{"formula": "tetragonal Y₄SnTe₃", "sg": "I4/mmm, no. 139", "xc": "r²SCAN+rVV10", "per-atom electron population of the occupied Y(4d) states": 2.1, "barycentre of the filled part of the Y 4d band referenced to the Fermi energy [eV]": -3.22, "per-atom electron population of the occupied Sn(5s) states": 1.4, "barycentre of the filled part of the Sn 5s band referenced to the Fermi energy [eV]": -7.76, "per-atom electron population of the occupied Sn(5p) states": 3.3, "barycentre of the filled part of the Sn 5p band referenced to the Fermi energy [eV]": -2.06}
{"formula": "tetragonal Sr₄As₂O", "sg": "I4/mmm, no. 139", "case": "Oᵢ", "xc": "r²SCAN+rVV10 with HSE06 band edges", "remark": "further charges may be stable", "ε(0/-2) − Ev [eV]": 0.76, "Ec − ε(0/-2) [eV]": 1.07}
{"formula": "cubic V₆WGe", "sg": "Pm3̄, no. 200", "xc": "r²SCAN", "mean V Bader volume [Å³]": 11.5, "mean W Bader volume [Å³]": 21.7, "mean Ge Bader volume [Å³]": 18.8}
{"formula": "ZnGeAs2", "sg": "P-4m2", "case": "electrons", "xc": "r²SCAN + SOC", "remark": "The undoped crystal's own electrons and holes change the coefficient by 10 μV/K or more up to 10¹⁹ per cm³ at 300 K, up to 10²⁰ at 600 K and up to 10²⁰ at 900 K, and the second set's often at heavier doping and lower temperature too. Those values hang on the overlap, and on giving electrons and holes the same relaxation time. r2SCAN can close a real gap", "maximum S²σ/τ at 300 K [×10¹⁰ W/(m K² s)]": 3.9, "maximum S²σ/τ at 600 K [×10¹⁰ W/(m K² s)]": 18, "maximum S²σ/τ at 900 K [×10¹⁰ W/(m K² s)]": 40}